Simulation summary

When Zn4AlPS4 in I-4 is calculated with DFT-r2SCAN, the V/N is 20 Å3/atom.
We ran rigid-ion Morse (force field) on ordered Mg0.5Zn0.5O in R-3m ((11-20) biaxial strain, ε = +1.5%) and found that its V/N is 9 Å3/atom.